Task: estimate the DFT-PBEsol result for ordered Hg0.5Zn0.5Se0.5S0.5 (#160) (temperature: 300).
Answer: lattice thermal conductivity in its best direction at 300 K by the Boltzmann equation in PBEsol 3.28 W/(m K), mean lattice thermal conductivity with one isotope of each element at 300 K by the Boltzmann equation in PBEsol 2.87 W/(m K), share of the heat-carrying phonons' scattering that is by four-phonon collisions at 300 K by the Boltzmann equation in PBEsol 32.5 %, free path beyond which half of the heat is carried at 300 K by the Boltzmann equation in PBEsol 27.5 nm, lattice thermal conductivity along a at 300 K by the Boltzmann equation in PBEsol 3.28 W/(m K) and lattice thermal conductivity along b at 300 K by the Boltzmann equation in PBEsol 3.28 W/(m K)

Q: What does DFT-PBEsol give for ordered HgGe0.5Si0.5P2 (#82) (temperature: 300)?
A: The lattice thermal conductivity in its best direction at 300 K by the Boltzmann equation in PBEsol is 3.27 W/(m K), the mean lattice thermal conductivity with one isotope of each element at 300 K by the Boltzmann equation in PBEsol is 3.12 W/(m K), the share of the heat-carrying phonons' scattering that is by four-phonon collisions at 300 K by the Boltzmann equation in PBEsol is 25.7 %, the free path beyond which half of the heat is carried at 300 K by the Boltzmann equation in PBEsol is 108.7 nm, the lattice thermal conductivity along a at 300 K by the Boltzmann equation in PBEsol is 3.27 W/(m K) and the lattice thermal conductivity along b at 300 K by the Boltzmann equation in PBEsol is 3.27 W/(m K).